crystal & space group & method & mean distance from the In site to its 6 nearest neighbours [Å] \\
\hline
Cs$_{3}$LaIn$_{2}$S$_{6}$ & Cm & r2SCAN meta-GGA & 2.701 \\